Computed values

melt-quenched amorphous B₂O₃/Al₂O₃-doped SiO₂ (13.1 mol% B₂O₃ and 6 mol% Al₂O₃) / r2SCAN+rVV10 (remark: a learned potential made the glass) / dens.: 2.224 g/cm^3 / modulus of elasticity: 64.290 GPa / mean cation coordination number: 3.807 / mean bond length: 1.589 Å / formation energy relative to the pure elements: -2.882 eV atom⁻¹
amorphous Fe66B24Ta10 / DFT (r2SCAN) (remark: a learned potential made the glass) / mass density ρm: 8.76 g/cm^3